orthorhombic Ti3AlO [Cmcm] by SevenNet-0 (machine-learned potential) -> conventional cell volume (Z = 4) 280.5 Å³
rhombohedral MgCdS2 [R3m] by WC -> conventional cell volume (hexagonal axes) 289.4 Å³, number of formula units Z 3, volume per atom 24.11 Å³